formula	symmetry	case	method	remark	result	experiment
AlB2-type CrB2	-	-	optB86b-vdW	-	E_f -0.35 eV per atom	formation enthalpy -130 kJ/mol, or -0.449 eV/atom (298 K)
InAlSe3	C2/m	at a pressure of 1.5 GPa	HSE06+D3(BJ)	-	computed bandgap 1.40 eV	-
H-type La2Si2O7	P-1	-0.75% uniaxial strain along [010]	r2SCAN	-	static relative permittivity 13.9	-
Sc4AsTe3	Cmmm	-	r2SCAN	metallic, and in good metals electrons carry most of the heat	electronic thermal conductivity from the Wiedemann–Franz law at 300 K 16 W/(m K); Pugh's ratio B/G 1.71; P-wave velocity VP 4.81 km/s; shear wave velocity 2.76 km/s; average sound speed v_avg 3.06 km/s; Debye characteristic temperature 315 K; minimal lattice thermal conductivity (k_min) 0.68 W/(m K)	-
Chevrel phase CaMo6S8	-	-	r2SCAN	-	resistivity–mean free path product along the worst axis 40.1 ×10⁻¹⁶ Ω m²	-
YSe(100) (Fm-3m) covered by TaAs(001) (I41md)	-	-	r2SCAN+rVV10	-	minimum distance across the interface d_min 2.64 angstrom	-
Mg3In4	I4/mmm	-	r2SCAN	-	Fermi-level density of states 0.40 per eV per atom	-
CrNiSb2(10-10)	P-3m1	-	r2SCAN	-	work function 4.72 eV	-